Computed values

1. Ba2RhPt3Ga4 (space group P-4m2): DFT-r2SCAN ε″ (interband, 3 eV) 8.5, ε″ (interband, 5 eV) 5.6
2. La3Ni7Ga2 (space group R-3m): DFT-r2SCAN ε″ (interband, 3 eV) 15, ε″ (interband, 5 eV) 8.3